{"compound": "tetragonal MgScNS", "space_group": "P4/mmm, #123", "method": "PBEsol+D3(BJ)-ATM", "unit cell volume [Å³]": 54.92, "number of formula units Z": 1}